DFT (r2SCAN) predicts that Y₂RuB₁₀ (Pbam, No. 55) has a Vzz(Y) of 4.54 ×10²¹ V/m², an Y quadrupolar asymmetry parameter ηQ of 0.19, a Vzz(Ru) of -3.89 ×10²¹ V/m², a Ru quadrupolar asymmetry parameter ηQ of 0.94, an absolute value of eQV_zz/h at the ruthenium nucleus of 43.3 MHz and a highest-frequency Ru NQR line of 11.5 MHz.
DFT (r2SCAN) gives Sc₅ZnIn₄ (P4/mmm, No. 123) a Vzz(Zn) of 3.20 ×10²¹ V/m², a Zn quadrupolar asymmetry parameter ηQ of 0.00, an absolute value of eQV_zz/h at the zinc nucleus of 9.43 MHz and a highest-frequency Zn NQR line of 2.83 MHz.
r2SCAN+U predicts that SnVSbO₆ (P4₂nm, No. 102) has a Vzz(Sb) of 4.56 ×10²¹ V/m², a Sb quadrupolar asymmetry parameter ηQ of 0.60, an absolute value of eQV_zz/h at the antimony nucleus of 59.9 MHz and a highest-frequency Sb NQR line of 16.9 MHz.
r2SCAN+U gives Sr₂MnSnO₆ (P4/mmm, No. 123) a Vzz(Sr) of 0.47 ×10²¹ V/m², a Sr quadrupolar asymmetry parameter ηQ of 0.00, an absolute value of eQV_zz/h at the strontium nucleus of 3.48 MHz, a highest-frequency Sr NQR line of 0.581 MHz, a Vzz(Mn) of -7.43 ×10²¹ V/m² and a Mn quadrupolar asymmetry parameter ηQ of 0.00.
r2SCAN+rVV10 predicts that C12H8N2O6S (Pmn21) has a Vzz(N) of -2.43 ×10²¹ V/m², a N quadrupolar asymmetry parameter ηQ of 0.05, an absolute value of eQV_zz/h at the nitrogen nucleus of 1.20 MHz, a highest-frequency N NQR line of 0.916 MHz, a Vzz(S) of 0.87 ×10²¹ V/m² and a S quadrupolar asymmetry parameter ηQ of 0.31.
DFT (r2SCAN) predicts that Ca₂AlGeP (P2₁/m, No. 11) has a Vzz(Al) of 0.59 ×10²¹ V/m², an Al quadrupolar asymmetry parameter ηQ of 0.94, an absolute value of eQV_zz/h at the aluminum nucleus of 2.09 MHz, a highest-frequency Al NQR line of 0.558 MHz, a Vzz(Ge) of 2.45 ×10²¹ V/m² and a Ge quadrupolar asymmetry parameter ηQ of 0.73.
r2SCAN+rVV10 gives germanium monotelluride (R-3m, No. 166) a Vzz(Ge) of -4.02 ×10²¹ V/m², a Ge quadrupolar asymmetry parameter ηQ of 0.00, an absolute value of eQV_zz/h at the germanium nucleus of 19.0 MHz, a highest-frequency Ge NQR line of 3.17 MHz, a Vzz(Te) of -11.9 ×10²¹ V/m² and a Te quadrupolar asymmetry parameter ηQ of 0.00.
DFT (r2SCAN) predicts that ordered LaGe₀.₅Si₀.₅ (Amm2, No. 38) has a Vzz(Ge) of -9.23 ×10²¹ V/m², a Ge quadrupolar asymmetry parameter ηQ of 0.61, an absolute value of eQV_zz/h at the germanium nucleus of 43.8 MHz, a highest-frequency Ge NQR line of 7.07 MHz, a Vzz(Si) of -3.80 ×10²¹ V/m² and a Si quadrupolar asymmetry parameter ηQ of 0.65.
r2SCAN+U predicts that TlUV₂O₈ (P-3m1, No. 164) has a Vzz(Tl) of -8.06 ×10²¹ V/m², a Tl quadrupolar asymmetry parameter ηQ of 0.00, a Vzz(V) of -2.93 ×10²¹ V/m², a V quadrupolar asymmetry parameter ηQ of 0.00, an absolute value of eQV_zz/h at the vanadium nucleus of 3.68 MHz and a highest-frequency V NQR line of 0.789 MHz.
DFT (r2SCAN) predicts that LaCu2GaAl (I-4m2) has a Vzz(La) of 6.85 ×10²¹ V/m², a La quadrupolar asymmetry parameter ηQ of 0.00, an absolute value of eQV_zz/h at the lanthanum nucleus of 34.1 MHz, a highest-frequency La NQR line of 7.31 MHz, a Vzz(Cu) of -1.19 ×10²¹ V/m² and a Cu quadrupolar asymmetry parameter ηQ of 0.80.
r2SCAN+rVV10 predicts that CsNd₂Ag₃Te₅ (Cmcm, No. 63) has a Vzz(Cs) of 3.67 ×10²¹ V/m², a Cs quadrupolar asymmetry parameter ηQ of 0.76, an absolute value of eQV_zz/h at the cesium nucleus of 0.304 MHz and a highest-frequency Cs NQR line of 0.061 MHz.
DFT (r2SCAN) gives Co4SbAs3 (Pm) a Vzz(Sb) of 12.2 ×10²¹ V/m², a Sb quadrupolar asymmetry parameter ηQ of 0.54, an absolute value of eQV_zz/h at the antimony nucleus of 160 MHz and a highest-frequency Sb NQR line of 45.8 MHz.